Computed values

compound  symmetry  theory  remark  result  measured
rock-salt rubidium chloride  -  PBE0  -  NAC-corrected ω_max at Γ 166 cm⁻¹; zone-centre longitudinal optic mode frequency 166 cm⁻¹  zone-centre LO phonon = 173 cm⁻¹ (infrared reflectivity oscillator fit)
scheelite-type barium molybdate  I4_1/a  r2SCAN+D3  -  NAC-corrected ω_max at Γ 916 cm⁻¹  -
cubic diamond (carbon)  -  BEEF-vdW  the same as without the splitting, since it has no polar mode  NAC-corrected ω_max at Γ 1299 cm⁻¹  zone-centre LO phonon = 1332 cm⁻¹ (diamond)
alpha-magnesium metal  -  HSE06+D3  the same as without the splitting, since it has no polar mode  NAC-corrected ω_max at Γ 292 cm⁻¹  -
WTe2  Pmn21  PBE+U  -  NAC-corrected ω_max at Γ 165 cm⁻¹  -
rutile stannic oxide  P4_2/mnm  B3LYP  -  NAC-corrected ω_max at Γ 748 cm⁻¹  -
Rb2ZrF6 (rubidium hexafluorozirconate)  P-3m1  LDA  -  NAC-corrected ω_max at Γ 598 cm⁻¹  -